DFT results

According to a search for hops corrected in HSE06 (with a learned potential, which alone relaxed some or all structures), lead metastannate (I4/m, no. 87) has a HSE06-calculated migration energy E<sub>m</sub> of Cu_i along the easiest route of 0.293 eV.
At the HSE06 (on a learned potential's structures, which DFT didn't relax again where its forces were small, with any size correction from that potential's own relaxations, and in HSE06's lattice) level, scheelite-type barium molybdate shows a HSE06-calculated migration energy E<sub>m</sub> of Cu_i along the easiest route of 0.55 eV.